Simulation summary

KSnAsS5 (Pbam) | r²SCAN+rVV10 | maximum phonon frequency 515 cm⁻¹ | average phonon wavenumber 198 cm⁻¹ | Debye temperature from the mean lattice vibrational frequency 380 K | width of the largest phonon bandgap 129 cm⁻¹ | E_ZPE 36.8 meV/atom | isochoric specific heat capacity (298 K) 0.461 J g⁻¹ K⁻¹
Mo2RuCu (P4mm) | PET-OMAD-S (machine-learned potential) | minimum optical phonon frequency ω_min at the Γ point (imaginary modes negative) 105.5 cm⁻¹
Co7Sn (Fm-3m) | r2SCAN (remark: doubtful: it includes the strain energy of another functional's geometry) | ΔHf 0.15 eV per atom
ordered Mg0.125Zn0.875Se (F-43m), Mg-site Zr | HSE06 (remark: further charges may be stable) | ZPL for capture of a valence-band hole (initial charge state +1) 1.39 eV | relaxation energy E_rel (hole capture, initial charge +1) 0.31 eV | average phonon energy ⟨ħω⟩ for hole trapping at a defect of charge +1 26 meV | lower bound on the HR factor for hole capture at charge +1 11.7 | classical energy barrier for hole capture by multiphonon emission at charge +1 0.96 eV | luminescence band maximum for radiative capture of a hole by the defect with charge +1 1.09 eV